{"formula": "Ge7Y4", "sg": "P21", "case": "neutral V_{Ge} (site 3 of 4), 44-atom cell, Y-rich", "xc": "r²SCAN+rVV10", "remark": "doubtful: it includes the strain energy of another functional's geometry", "formation enthalpy [eV]": -1.10}
{"formula": "Au5Fe", "sg": "C2/m", "xc": "r2SCAN", "ρλ product along the least favorable axis [×10⁻¹⁶ Ω m²]": 17.9}
{"formula": "stannic sulfide", "sg": "P63/mmc", "measured": "SnS2 (P-3m1): cohesive energy 3.49 eV per atom (heats of formation), density 4.5 g/cm³ (288 to 298 K), formation enthalpy -153.6 kJ/mol (298 K)", "xc": "r²SCAN+rVV10", "E_above_hull [meV per atom]": 26, "cohesive energy [eV atom⁻¹]": 3.70, "ρ [g/cm^3]": 3.92, "DFT+SOC formation energy [eV atom⁻¹]": -0.490}
{"formula": "Cl5FKNa2Pd", "sg": "Cm", "xc": "r2SCAN", "average distance from the Na site to its first coordination shell [Å]": 2.289}
{"formula": "InNSnSr2", "sg": "P21/m", "xc": "HSE06", "calculated direct gap E_g^dir [eV]": 0.96, "calculated band gap including spin-orbit coupling [eV]": 0.16, "calculated min. direct gap (incl. SOC) [eV]": 0.96}
{"formula": "AuPt2Zr", "sg": "I-4m2", "xc": "r2SCAN", "small-sphere absorption in water over the 400–700 nm range [μm²/μm³]": 6.7, "small-sphere absorption in water over the 700–1350 nm range [μm²/μm³]": 3.4}
{"formula": "C10H13NO4", "sg": "P-1", "xc": "r²SCAN+rVV10", "E_above_hull [meV per atom]": 187, "cohesive energy [eV atom⁻¹]": 4.76, "ρ [g/cm^3]": 1.46}
{"formula": "O5Sc2Ti", "sg": "Cmcm", "case": "(001) facet, 10.0 Å film", "xc": "HSE06", "calculated E_gap [eV]": 5.26}
{"formula": "Bi3S3Se", "sg": "P21/m", "case": "(10-1) facet, terminated by a half layer of Bi, with SeS2 beneath", "xc": "r²SCAN+rVV10", "half the trace of the surface stress tensor (tensile positive) [N/m]": -0.5}
{"formula": "C2PSnTi4", "sg": "P-6m2", "xc": "r2SCAN", "density of states at the Fermi level with spin-orbit coupling [per eV per atom]": 0.29}
{"formula": "Ca2ZnAsN", "sg": "P21/m", "case": "at 300 K", "xc": "r2SCAN", "frequency below which phonons contribute 50% of κ_L in 100 nm grains [cm-1]": 69, "frequency below which phonons contribute 90% of κ_L in 100 nm grains [cm-1]": 203}
{"formula": "YV0.5Co0.5O3", "sg": "Pnma", "case": "random alloy", "xc": "r²SCAN+U", "avg. NN spacing (V–O) [Å]": 1.97, "avg. NN spacing (Co–O) [Å]": 2.01}
{"formula": "Ba2CeZnSe5", "sg": "Cmc21", "xc": "r²SCAN+rVV10", "barycentre of the filled part of the Zn 3d band referenced to the valence band edge E_v [eV]": -6.24, "Se 4p PDOS per atom integrated over occupied states": 5.0, "barycentre of the filled part of the Se 4p band referenced to the valence band edge E_v [eV]": -1.61}
{"formula": "Ba4CaO15Zr5", "sg": "I-42m", "xc": "HSE06", "calculated E_gap [eV]": 4.86}
{"formula": "La2MnRhO6", "sg": "C2/m", "xc": "r²SCAN + spin-orbit coupling", "Rh orbital moment for magnetization along the b axis [μB]": 0.009}
{"formula": "Ag3F6I2Ir", "sg": "C2/m", "xc": "HSE06", "calculated direct gap E_g^dir [eV]": 0.37}
{"formula": "BiRb3S6Tm2", "sg": "C2/m", "xc": "r²SCAN+rVV10", "volume per atom [Å^3/atom]": 26.8}
{"formula": "Ba2CrLuO6", "sg": "Fm-3m", "xc": "r²SCAN+U", "shortest Cr–O bond length [Å]": 1.89, "shortest Lu–O bond length [Å]": 2.19, "shortest Ba–O bond length [Å]": 2.89}
{"formula": "CrN4Nb2Ti", "sg": "R3m", "xc": "r2SCAN", "magnetization M [μ_B/atom]": 0.26}
{"formula": "S2ScTl", "sg": "P63/mmc", "case": "free carriers (electrons)", "xc": "r²SCAN + spin-orbit coupling", "remark": "The undoped crystal's own electrons and holes change the coefficient by 10 μV/K or more up to 10¹⁸ per cm³ at 900 K, and the second set's often at heavier doping and lower temperature too. Those values hang on the gap, and on giving electrons and holes the same relaxation time. r2SCAN usually makes a gap too narrow. HSE06 gives these bands a gap of 1.27 eV", "maximum PF/τ at 300 K [×10¹⁰ W/(m K² s)]": 21, "maximum PF/τ at 600 K [×10¹⁰ W/(m K² s)]": 42, "maximum PF/τ at 900 K [×10¹⁰ W/(m K² s)]": 59}
{"formula": "AlMn4N5", "sg": "R-3m", "xc": "r2SCAN", "volume per atom [Å^3/atom]": 9.0}
{"formula": "C18H15ClO4", "sg": "P21", "xc": "r²SCAN+rVV10", "conduction-band effective mass at 2° from [101] [m0]": 7.0, "electron effective mass along b [m0]": 16}
{"formula": "Ga2Ta2Zr", "sg": "P4/mbm", "xc": "r2SCAN", "ε_2^inter(3 eV)": 15, "ε_2^inter(5 eV)": 10}
{"formula": "Hg2PuRb2Te4", "sg": "C2/m", "xc": "r²SCAN+rVV10", "V_zz at the Rb nucleus [×10²¹ V/m²]": 0.64, "asymmetry parameter η of the Rb EFG tensor": 0.13, "Rb NQCC (absolute value) [MHz]": 2.07, "max. NQR freq. (Rb) [MHz]": 1.04}